Computed values

formula; space group; functional; result
MgPd4Zn3; P4/mmm, no. 123; optB86b-vdW; "unit-cell volume 115.3 Å³; number of formula units Z 1"
Mo3B2; P4/mbm, no. 127; MACE-MPA-0 (machine-learned potential); "volume of the conventional unit cell (Z = 2) 114.4 Å³; volume per atom 11.44 Å³"